DFT results

syngenite (K2Ca(SO4)2·H2O) | r2SCAN | formation energy from the elements: -1.99 eV per atom [measured: formation enthalpy = -3172 kJ/mol for K2Ca(SO4)2(H2O), or -2.055 eV/atom (syngenite, 298 K)]
HfZrCO [P4/mmm] | PBE | formation energy from the elements: -1.68 eV per atom